[PET-OMat-S (machine-learned potential)] wurtzite BeSe (P63mc), +3% shear strain between [1-100] and [11-20]: lattice thermal conductivity at 300 K, averaged over x, y and z = 80.14 W m⁻¹ K⁻¹, κ_ph(300 K) perpendicular to the c axis = 81.23 W m⁻¹ K⁻¹, c-axis κ_lat at 300 K = 77.96 W m⁻¹ K⁻¹, average lattice thermal conductivity of the isotopically pure crystal at 300 K = 182.4 W m⁻¹ K⁻¹